First-principles data

| Compound | Symmetry | Theory | Result |
|---|---|---|---|
| Na2AcIrH8 | P-3m1 | DFT-r2SCAN | electron density of states mass 1.4 m_e; effective density of conduction states at 300 K 4e+19 per cm³; distance to the next conduction band 1.08 eV; hole mass 0.61 m_e; hole density of states mass 1.6 m_e; effective density of valence states at 300 K 5e+19 per cm³ |
| C28H29NO5 | P1 | r2SCAN+rVV10 | electron density of states mass 9.1 m_e; effective density of conduction states at 300 K 6.9e+20 per cm³; distance to the next conduction band 0.03 eV; hole mass 11 m_e; hole density of states mass 9.3 m_e; effective density of valence states at 300 K 7.1e+20 per cm³ |
| Np2KCsO7 | P4/mmm | DFT-r2SCAN | electron density of states mass 11 m_e; effective density of conduction states at 300 K 9.7e+20 per cm³; distance to the next conduction band of its spin 0.00 eV; hole density of states mass 47 m_e; effective density of valence states at 300 K 8e+21 per cm³; distance to the next valence band of its spin 0.00 eV |
| Mn2CdK3F9 | P-3m1 | r2SCAN+U | electron density of states mass 0.55 m_e; effective density of conduction states at 300 K 1e+19 per cm³; distance to the next conduction band of its spin 2.42 eV; hole mass 23 m_e; hole density of states mass 31 m_e; effective density of valence states at 300 K 4.2e+21 per cm³ |
| MoGaInO6 | P42nm | DFT-r2SCAN | electron density of states mass 0.92 m_e; effective density of conduction states at 300 K 2.2e+19 per cm³; distance to the next conduction band 0.96 eV; hole mass 2.0 m_e; hole density of states mass 1.9 m_e; effective density of valence states at 300 K 6.6e+19 per cm³ |
| KYbN4H8 | C2/c | DFT-r2SCAN | electron density of states mass 10 m_e; effective density of conduction states at 300 K 8.3e+20 per cm³; distance to the next conduction band of its spin 0.00 eV; distance to the conduction bottom of the other spin 2.22 eV; hole mass 14 m_e; hole density of states mass 8.3 m_e |
| MoNbMgO6 | P42nm | r2SCAN+U | electron density of states mass 3.1 m_e; effective density of conduction states at 300 K 1.3e+20 per cm³; distance to the next conduction band of its spin 0.25 eV; distance to the conduction bottom of the other spin 0.45 eV; hole mass 3.5 m_e; hole density of states mass 3.1 m_e |
| Cr8FeMn3O16 | Cm | r2SCAN+U | electron density of states mass 1.4 m_e; effective density of conduction states at 300 K 4.1e+19 per cm³; distance to the next conduction band of its spin 0.02 eV; distance to the conduction bottom of the other spin 0.15 eV; hole mass 20 m_e; hole density of states mass 11 m_e |
| SrYbSi4N7 | P63mc | DFT-r2SCAN | electron density of states mass 5.5 m_e; effective density of conduction states at 300 K 3.3e+20 per cm³; distance to the next conduction band of its spin 0.00 eV; distance to the conduction bottom of the other spin 3.07 eV; hole mass 2.0 m_e; hole density of states mass 4.1 m_e |
| MoTaCa2O6 | C2/m | r2SCAN+U | electron density of states mass 2.0 m_e; effective density of conduction states at 300 K 7e+19 per cm³; distance to the next conduction band of its spin 0.08 eV; hole mass 4.2 m_e; hole density of states mass 6.2 m_e; effective density of valence states at 300 K 3.9e+20 per cm³ |
| CrBaNa2O4 | I-42m | r2SCAN+U | electron density of states mass 8.4 m_e; effective density of conduction states at 300 K 6.1e+20 per cm³; distance to the next conduction band of its spin 0.00 eV; hole mass 6.5 m_e; hole density of states mass 8.6 m_e; effective density of valence states at 300 K 6.3e+20 per cm³ |
| Al2CaP2 | P63/mmc | DFT-r2SCAN | electron density of states mass 1.5 m_e; effective density of conduction states at 300 K 4.6e+19 per cm³; distance to the next conduction band 0.00 eV; hole mass 0.27 m_e; hole density of states mass 0.36 m_e; effective density of valence states at 300 K 5.5e+18 per cm³ |
| CaSr2As2 | Ibam | r2SCAN+rVV10 | electron density of states mass 0.25 m_e; effective density of conduction states at 300 K 3.2e+18 per cm³; distance to the next conduction band 0.07 eV; hole mass 0.68 m_e; hole density of states mass 1.0 m_e; effective density of valence states at 300 K 2.5e+19 per cm³ |
| KNb5O13 | Pbcm | DFT-r2SCAN | electron density of states mass 4.5 m_e; effective density of conduction states at 300 K 2.4e+20 per cm³; distance to the next conduction band 0.00 eV; hole mass 3.1 m_e; hole density of states mass 4.3 m_e; effective density of valence states at 300 K 2.2e+20 per cm³ |
| SrGeN2 | P21/c | DFT-r2SCAN | electron density of states mass 0.32 m_e; effective density of conduction states at 300 K 4.6e+18 per cm³; distance to the next conduction band 1.15 eV; hole mass 2.7 m_e; hole density of states mass 8.3 m_e; effective density of valence states at 300 K 6e+20 per cm³ |
| K3NiCO7P | Pmmn | r2SCAN+U | electron density of states mass 30 m_e; effective density of conduction states at 300 K 4.1e+21 per cm³; distance to the next conduction band of its spin 0.00 eV; hole mass 15 m_e; hole density of states mass 12 m_e; effective density of valence states at 300 K 1.1e+21 per cm³ |
| Ca3Sn2O7 | Cmcm | DFT-r2SCAN | electron density of states mass 0.44 m_e; effective density of conduction states at 300 K 7.4e+18 per cm³; distance to the next conduction band 1.47 eV; hole mass 2.9 m_e; hole density of states mass 4.4 m_e; effective density of valence states at 300 K 2.3e+20 per cm³ |
| AgNa3H4 | Pmn21 | DFT-r2SCAN | electron density of states mass 1.3 m_e; effective density of conduction states at 300 K 3.8e+19 per cm³; distance to the next conduction band 0.47 eV; hole mass 1.2 m_e; hole density of states mass 1.9 m_e; effective density of valence states at 300 K 6.7e+19 per cm³ |
| RuBiBa2O6 | P63/mmc | DFT-r2SCAN | electron density of states mass 7.7 m_e; effective density of conduction states at 300 K 5.4e+20 per cm³; distance to the next conduction band of its spin 0.00 eV; hole mass 0.42 m_e; hole density of states mass 0.56 m_e; effective density of valence states at 300 K 1.1e+19 per cm³ |
| AgSO3F | P21 | DFT-r2SCAN | electron density of states mass 0.54 m_e; effective density of conduction states at 300 K 9.9e+18 per cm³; distance to the next conduction band 1.69 eV; hole mass 5.0 m_e; hole density of states mass 7.7 m_e; effective density of valence states at 300 K 5.4e+20 per cm³ |
| CaAu2F12 | P-4m2 | r2SCAN+rVV10 | electron density of states mass 2.8 m_e; effective density of conduction states at 300 K 1.1e+20 per cm³; distance to the next conduction band 0.00 eV; hole mass 4.5 m_e; hole density of states mass 10 m_e; effective density of valence states at 300 K 8.2e+20 per cm³ |
| SnCuYS3 | P21/m | DFT-r2SCAN | electron density of states mass 1.1 m_e; effective density of conduction states at 300 K 3.1e+19 per cm³; distance to the next conduction band 0.12 eV; hole mass 1.0 m_e; hole density of states mass 1.1 m_e; effective density of valence states at 300 K 2.8e+19 per cm³ |
| TaAm2ScO6 | P21/c | DFT-r2SCAN | electron density of states mass 0.94 m_e; effective density of conduction states at 300 K 2.3e+19 per cm³; distance to the next conduction band of its spin 0.03 eV; hole mass 9.2 m_e; hole density of states mass 11 m_e; effective density of valence states at 300 K 9.6e+20 per cm³ |
| Sn3MgBr2Cl6 | C2/m | r2SCAN+rVV10 | electron density of states mass 0.93 m_e; effective density of conduction states at 300 K 2.3e+19 per cm³; distance to the next conduction band 0.35 eV; hole mass 1.3 m_e; hole density of states mass 2.7 m_e; effective density of valence states at 300 K 1.1e+20 per cm³ |
| CuK3Cl5 | Ibam | r2SCAN+rVV10 | electron density of states mass 13 m_e; effective density of conduction states at 300 K 1.1e+21 per cm³; distance to the next conduction band of its spin 0.00 eV; distance to the conduction bottom of the other spin 4.35 eV; hole mass 3.9 m_e; hole density of states mass 4.2 m_e |
| YNiF5 | C2/c | r2SCAN+U | electron density of states mass 19 m_e; effective density of conduction states at 300 K 2.1e+21 per cm³; distance to the next conduction band of its spin 0.24 eV; hole mass 37 m_e; hole density of states mass 23 m_e; effective density of valence states at 300 K 2.7e+21 per cm³ |
| V2WO6 | P42/mnm | r2SCAN+U | electron density of states mass 2.3 m_e; effective density of conduction states at 300 K 8.7e+19 per cm³; distance to the next conduction band of its spin 0.04 eV; hole mass 5.2 m_e; hole density of states mass 9.7 m_e; effective density of valence states at 300 K 7.5e+20 per cm³ |
| CuSc5Te8 | F-43m | r2SCAN+rVV10 | electron density of states mass 0.55 m_e; effective density of conduction states at 300 K 1e+19 per cm³; distance to the next conduction band 0.17 eV; hole mass 0.98 m_e; hole density of states mass 2.1 m_e; effective density of valence states at 300 K 7.7e+19 per cm³ |
| Mn2K3I2Cl5 | I4/mmm | r2SCAN+U+rVV10 | electron density of states mass 4.7 m_e; effective density of conduction states at 300 K 2.5e+20 per cm³; distance to the next conduction band of its spin 0.00 eV; hole mass 3.4 m_e; hole density of states mass 4.5 m_e; effective density of valence states at 300 K 2.4e+20 per cm³ |
| strontium hexafluorophosphate | P-4m2 | r2SCAN+rVV10 | electron density of states mass 0.64 m_e; effective density of conduction states at 300 K 1.3e+19 per cm³; distance to the next conduction band 1.68 eV; hole mass 6.7 m_e; hole density of states mass 11 m_e; effective density of valence states at 300 K 8.9e+20 per cm³ |
| ordered Ba0.5Sr0.5F2 | P4/mmm | DFT-r2SCAN | electron density of states mass 0.59 m_e; effective density of conduction states at 300 K 1.2e+19 per cm³; distance to the next conduction band 0.97 eV; hole mass 3.5 m_e; hole density of states mass 11 m_e; effective density of valence states at 300 K 8.8e+20 per cm³ |
| HgAg2Li2F6 | C2/m | DFT-r2SCAN | electron density of states mass 0.53 m_e; effective density of conduction states at 300 K 9.6e+18 per cm³; distance to the next conduction band 4.07 eV; hole mass 3.4 m_e; hole density of states mass 14 m_e; effective density of valence states at 300 K 1.3e+21 per cm³ |